RhPt$_{3}$ (Pm$\bar{3}$m, #221), at p = 4 GPa
functional: GGA-PBEsol
lowest optical phonon frequency at Γ (imaginary shown as negative): 136.5 cm-1

CoAsO$_{4}$ (C2/m, #12), (100)-plane biaxial strain: +2.4%, cell clamped out of plane
functional: rVV10
lowest optical phonon frequency at Γ (imaginary shown as negative): 189.5 cm-1

ZnCd$_{5}$S$_{5}$Se (P3m1, #156)
functional: GGA-PBEsol
lowest optical phonon frequency at Γ (imaginary shown as negative): 25.67 cm-1

VGa$_{3}$O$_{7}$ (R3m, #160), -1% biaxial strain parallel to (11$\bar{2}$0)
functional: GGA-PBEsol
lowest optical phonon frequency at Γ (imaginary shown as negative): 25.74 cm-1
relative permittivity ε$_{r}$ (electronic contribution, averaged over directions): 4.203
orientationally averaged refractive index in the long-wavelength limit: 2.050

NiAs-type aluminum phosphide (P6$_{3}$/mmc, #194)
functional: GGA-PBEsol
lowest optical phonon frequency at Γ (imaginary shown as negative): 187.8 cm-1

RuTa$_{5}$ (C2/m, #12), +3% [010] uniaxial strain, lateral dimensions fixed
functional: r²SCAN
lowest optical phonon frequency at Γ (imaginary shown as negative): 115.2 cm-1

Ga$_{2}$Ru$_{2}$La (I4/mmm, #139)
functional: HSE06
lowest optical phonon frequency at Γ (imaginary shown as negative): 103.6 cm-1

Pt$_{2}$Ta (Immm, #71)
functional: MACE-MPA-0 (machine-learned potential)
remark: doubtful: it relaxed to a cell whose proportions differ from the given one's by over 8%
lowest optical phonon frequency at Γ (imaginary shown as negative): 90.75 cm-1

NbAsS (Immm), +3% uniaxial strain along [001], other dimensions held
functional: SevenNet-0 (machine-learned potential)
lowest optical phonon frequency at Γ (imaginary shown as negative): 73.02 cm-1

TiCd$_{6}$O$_{8}$ (Fm$\bar{3}$m, #225)
functional: LDA+U
lowest optical phonon frequency at Γ (imaginary shown as negative): 56.24 cm-1

Cu$_{3}$S$_{2}$Se (R3m, #160)
functional: GGA-PBEsol
lowest optical phonon frequency at Γ (imaginary shown as negative): 55.47 cm-1

NbCrN (P4/nmm)
functional: HSE12s
lowest optical phonon frequency at Γ (imaginary shown as negative): 149.3 cm-1

zinc-blende magnesium selenide, (111)-plane biaxial strain: +2.25%, cell clamped out of plane
functional: HSE06
lowest optical phonon frequency at Γ (imaginary shown as negative): 252.2 cm-1

IrSrGe$_{2}$ (R$\bar{3}$m, #166)
functional: HSE12s
lowest optical phonon frequency at Γ (imaginary shown as negative): -40.88 cm-1

GaFe$_{5}$ (Cmmm, #65), +0.8% biaxial strain parallel to (001)
functional: r²SCAN
lowest optical phonon frequency at Γ (imaginary shown as negative): 99.60 cm-1

PdGaAu$_{2}$Zr$_{8}$ (P422, #89)
functional: PET-OMat-S (machine-learned potential)
lowest optical phonon frequency at Γ (imaginary shown as negative): 66.25 cm-1